According to r²SCAN, a self-localized hole in low-temperature monoclinic bismuth phosphate has a trapping energy of 0.67 eV, a trap level above the valence band edge of 1.98 eV and a lattice deformation energy of 1.31 eV. At the r²SCAN level, a self-trapped electron polaron in MgO<sub>4</sub>Zn<sub>3</sub> (space group Cm, No. 8) (remark: no self-trapped carrier was found) shows a trapping energy of 0.00 eV. According to r²SCAN, a self-trapped hole in Sr3Ga4O9 (space group P-1) has a trapping energy of 1.07 eV, a trap level above the valence band edge of 2.32 eV, a lattice deformation energy of 1.25 eV and a barrier height for site-to-site hopping of 0.47 eV. At the r²SCAN level, a self-trapped hole in BaBi2B4O10 (space group P21/c) shows a trapping energy of 0.51 eV, a trap level above the valence band edge of 1.70 eV and a lattice deformation energy of 1.19 eV. At the r²SCAN level, a self-trapped electron polaron in schafarzikite-type MgO<sub>4</sub>Sb<sub>2</sub> (remark: no self-trapped carrier was found) shows a trapping energy of 0.00 eV. According to r²SCAN, a self-trapped electron polaron in CdLi<sub>2</sub>S<sub>4</sub>Sn (space group Pmn2<sub>1</sub>, No. 31) (remark: no self-trapped carrier was found) has a trapping energy of 0.00 eV. At the r2SCAN+rVV10 level, a self-trapped hole in HgCd2SeS2 (space group Cmc21) (remark: no self-trapped carrier was found) shows a trapping energy of 0.00 eV. According to r2SCAN+rVV10, a self-trapped electron in As2TeSe2 (space group C2/m) (remark: The perfect crystal gains by a distortion that a defect or a carrier set off in another calculation, so it is probably unstable at 0 K, and these numbers are for the undistorted form; no self-trapped carrier was found) has a trapping energy of 0.00 eV. At the r2SCAN+rVV10 level, a self-trapped electron polaron in AgBaLaSSe<sub>2</sub> (space group Cmcm, No. 63) (remark: no self-trapped carrier was found) shows a trapping energy of 0.00 eV. According to r²SCAN, a self-trapped electron polaron in Ba<sub>2</sub>Hf<sub>3</sub>O<sub>8</sub> (space group C2/m, No. 12) has a trapping energy of 0.40 eV, a depth of the level below the bottom of the conduction band of 1.44 eV, a lattice deformation energy of 1.04 eV and a barrier height for site-to-site hopping of 0.16 eV. According to r²SCAN, a self-trapped electron polaron in K<sub>2</sub>Pb(OH)<sub>6</sub> (potassium hexahydroxoplumbate(IV)) (space group R-3, No. 148) has a trapping energy of 0.47 eV, a depth of the level below the bottom of the conduction band of 1.79 eV, a lattice deformation energy of 1.32 eV and a barrier height for site-to-site hopping of 0.40 eV. At the r2SCAN+rVV10 level, a self-localized hole in Ga<sub>4</sub>HgSb<sub>4</sub>Te (space group R3m, No. 160) (remark: no self-trapped carrier was found) shows a trapping energy of 0.00 eV. According to r²SCAN, a self-trapped electron polaron in Fr<sub>3</sub>LuO<sub>8</sub>P<sub>2</sub> (space group P-3m1, No. 164) has a trapping energy of 0.01 eV, a depth of the level below the bottom of the conduction band of 2.15 eV and a lattice deformation energy of 2.14 eV. According to r²SCAN, a self-localized hole in Nb<sub>2</sub>O<sub>4</sub>Sr (space group Pbcm, No. 57) (remark: no self-trapped carrier was found) has a trapping energy of 0.00 eV. According to r²SCAN, a self-trapped electron polaron in Ca<sub>2</sub>Sb<sub>2</sub>O<sub>7</sub> (calcium pyroantimonate) (space group Imma, No. 74) (remark: no self-trapped carrier was found) has a trapping energy of 0.00 eV. At the r²SCAN level, a self-localized hole in alpha-calcium pentafluoroaluminate (space group C2/c, No. 15) shows a trapping energy of 1.73 eV, a trap level above the valence band edge of 4.28 eV and a lattice deformation energy of 2.55 eV. At the r²SCAN level, a self-trapped electron polaron in Cu<sub>2</sub>Ga<sub>2</sub>SSe<sub>3</sub> (space group C2, No. 5) (remark: no self-trapped carrier was found) shows a trapping energy of 0.00 eV. According to r²SCAN, a self-localized hole in AlCuMg<sub>2</sub>Se<sub>4</sub> (space group I-42m, No. 121) has a trapping energy of 0.07 eV, a trap level above the valence band edge of 0.24 eV and a lattice deformation energy of 0.17 eV.